formula	space group	theory	result
face-centered cubic Rh	-	PET-OMAD-S (machine-learned potential)	unit cell volume (4 atoms) 53.91 Å³
Ga2AlSbTe3	Cm	PET-OMAD-S (machine-learned potential)	unit cell volume 424.3 Å³; number of atoms in the cell 14
orthorhombic La2Co3	#64	MACE-MPA-0 (machine-learned potential)	unit cell volume 384.8 Å³; number of atoms in the cell 20
monoclinic HgPb2Sn	#8	PBEsol	unit cell volume (8 atoms) 219.9 Å³
TiMo3Sb4O4F36	P1	r²SCAN+rVV10	unit cell volume 678.2 Å³; number of formula units Z 1; volume per atom 14.13 Å³
orthorhombic ThZrCo2Ge4	#71	r²SCAN	unit cell volume 544.3 Å³; number of atoms in the cell 32
triclinic Ca4TiN4	#2	PBEsol	unit cell volume (18 atoms) 277.2 Å³
tetragonal MnCo2Ga3	#123	r²SCAN	unit cell volume 74.13 Å³; number of formula units Z 1